First-principles data

BaMn3Co8Sn5 in P4/mmm by r²SCAN (remark: the magnetic order is undecided) → magnetic moment 0.00 μB per formula unit
V5FeSi2 in P-4m2 by r²SCAN → total magnetic moment 0.00 μB per formula unit
Ruddlesden-Popper Sr3Fe2O6 in I4/mmm by r²SCAN+U → total spin moment 0.00 μB per formula unit
Sr3PbSe4 in Cmmm by r²SCAN+rVV10 → magnetic moment 0.00 μB per formula unit
Fe2C in I4/mcm by BEEF-vdW (remark: another spin order may be lower) → magnetic moment per formula unit 3.76 μB
InSn in I4_1md by GGA-PBEsol → magnetic moment 0.00 μB per formula unit
NbGa3B2 in Pm by r²SCAN → magnetic moment per formula unit 0.00 μB
K2NiF4-type Sr2VO4 by DFT-LDA (remark: other calculations of this phase find no net moment) → total spin moment 0.78 μB per formula unit
CoPuF5 in C2/c by r²SCAN+U → total spin moment per formula unit 0.00 μB
BiMg2VO6 in Cmcm by r²SCAN → magnetic moment 0.00 μB/formula unit
BaIn2As2 in R-3m by GGA-PBE → net moment 0.00 μB per formula unit
Sr3WO4F4 in P-43m by r²SCAN → magnetic moment 0.00 μB per formula unit